Simulation summary

According to r²SCAN, MgNiRuP2 (I-4m2) has a states at the Fermi level of 0.42 per eV per atom.

According to r²SCAN, La4MnSn8 (Pmm2, no. 25) has a states at the Fermi level of 0.40 per eV per atom.